Computed values

formula	symmetry	theory	G [GPa]	Young's modulus [GPa]
Ge₃Te₄	C2/m, monoclinic	r2SCAN meta-GGA	10	26